Computed values

Within r2SCAN+rVV10, ZrSeS [P3m1, No. 156] is found to have an rms vibrational amplitude of zirconium in the c direction at 298 K of 0.129 Å, a Zr RMS displacement ⊥ c at 298 K of 0.081 Å, an rms vibrational amplitude of selenium in the c direction at 298 K of 0.101 Å, a Se RMS displacement ⊥ c at 298 K of 0.091 Å, an rms vibrational amplitude of sulfur in the c direction at 298 K of 0.102 Å and a S RMS displacement ⊥ c at 298 K of 0.090 Å.
Within r2SCAN+rVV10 with HSE06 band edges, a S monovacancy in ordered W$_{0.5}$Mo$_{0.5}$S$_{2}$ [Amm2, No. 38] (4d position, fractional coordinates 0, 0.12, 0.33) is found to have an acceptor ionization energy (0/−) of 0.92 eV and a (0/−) defect level below the bottom of the conduction band of 0.61 eV.